Simulation summary

Calculations on the AlGa₃Zr₃ (151) surface (Cmcm) with r²SCAN yield a surface energy of 1.6 J/m2. With r²SCAN, we obtain for Tb2GeB2O8 (Pbcn) a field gradient Vzz (Ge) of -6.09 ×10²¹ V/m², a field gradient's asymmetry (Ge) of 0.46, a quadrupole coupling size (Ge) of 28.8 MHz, a highest NQR line (Ge) of 4.72 MHz, a field gradient Vzz (B) of -0.59 ×10²¹ V/m² and a field gradient's asymmetry (B) of 0.30. Calculations on GaAgRhCa₂ (Imm2) with HISS (remark: without LO-TO splitting) yield a top optical phonon of 237 cm-1. With TM, we obtain for Ti₂NbHfN₄ (Cmmm) a volume of 10 Å³/atom. Calculations on CaLaNi2Ge4 (Amm2) with r²SCAN yield an absorption of a small sphere in water (400 to 700 nm) of 17 μm²/μm³ and an absorption of a small sphere in water (700 to 1350 nm) of 8.2 μm²/μm³. Calculations on ReTl₃ClF₆ (P4/mbm) with r²SCAN yield an effective density of valence states at 300 K of 2.1e+21 per cm³, a distance to the next valence band of its spin of 0.00 eV and a distance to the valence top of the other spin of 1.22 eV. With r²SCAN, we obtain for NaSbS₂O₈ (C2/m) an electrons per atom (filled shells, O 2p) of 4.9 and a band centre from the valence band top (filled shells, O 2p) of -3.74 eV. With r²SCAN+U, we obtain for CoSrF₅ (C2/c) a shear modulus of 23.4 GPa, a Young's modulus of 62.5 GPa, a Poisson ratio of 0.34, a density of 3.63 g/cm³, a hydrostatic bulk modulus of 62.6 GPa and a universal anisotropy index of 6.9. With r²SCAN, we obtain for ZnAg₂BaF₈ (P1̄) an electrons per atom (filled shells, Ag 4d) of 9.3, a band centre from the valence band top (filled shells, Ag 4d) of -2.53 eV, an electrons per atom (filled shells, Ba 5p) of 5.9, a band centre from the valence band top (filled shells, Ba 5p) of -10.05 eV, an electrons per atom (filled shells, Zn 3d) of 9.9 and a band centre from the valence band top (filled shells, Zn 3d) of -3.73 eV. Calculations on TiNb₃C₂N₂ (Pmm2) with HSE06 yield a calculated band gap of 0.0 eV. With SG4, we obtain for SnNiLuLi (F4̄3m) a volume of 16 Å³/atom. With r²SCAN, we obtain for FeRh4Ge2 (R-3m) a bulk modulus of 204 GPa.